Formula & Space group & Case & Theory & Result \\
\hline
AgCu$_{3}$Se$_{3}$ & R$\bar{3}$, rhombohedral & - & r2SCAN & mean Bader basin volume (Ag) 18.7 Å³; mean Bader basin volume (Cu) 13.0 Å³; mean Bader basin volume (Se) 25.2 Å³ \\
ordered Mg$_{0.25}$Zn$_{0.75}$Te(102) surface & I$\bar{4}$2m, tetragonal & MgZn$_{3}$Te$_{4}$-terminated, with MgZn$_{3}$Te$_{4}$ beneath, from the bulk band edges & r²SCAN+rVV10 & surface ionization energy 5.57 eV \\
SbB$_{2}$O$_{4}$F & P3$_{2}$, trigonal & p-type transport & HSE06+SOC & highest power factor over relaxation time (300 K) 13 ×10¹⁰ W/(m K² s); highest power factor over relaxation time (600 K) 23 ×10¹⁰ W/(m K² s); highest power factor over relaxation time (900 K) 27 ×10¹⁰ W/(m K² s) \\
Zr$_{2}$MoAl$_{3}$ & R$\bar{3}$m, rhombohedral & - & r2SCAN & formation energy -0.48 eV/atom \\